DFT results

Crystal & Space group & Theory & Volume of the unit cell [Å³] & Number of formula units Z & Volume per atom [Å³] \\
\hline
TaVTe$_{8}$ & P422, No. 89 & SevenNet-l3i5 (machine-learned potential) & 307.6 & 1 & 30.76 \\